Simulation summary

r2SCAN+rVV10 run on LuK₂Te₂Cl (#194) finished: conventional cell volume = 394.7 Å³, number of formula units Z = 2
r²SCAN run on BiIrY (#216) finished: conventional cell volume = 295.3 Å³, number of formula units Z = 4, volume per atom = 24.61 Å³
Stillinger-Weber (force field) run on Hg₈S₃Se₃Te₂ (#156) finished: conventional cell volume = 450.4 Å³, number of formula units Z = 1
GGA-PBEsol run on rock-salt AgCl (Fm-3m) finished: conventional cell volume = 161.8 Å³, number of atoms in the cell = 8